Simulation summary

- CuPt-ordered InGaP2: PET-MAD-S 1.6 (machine-learned potential) cell volume V (hexagonal axes) 275.4 Å³, number of formula units Z 3, volume per atom 22.95 Å³
- CoRuF8 (space group P-1): DFT-r2SCAN volume of the unit cell (10 atoms) 130.2 Å³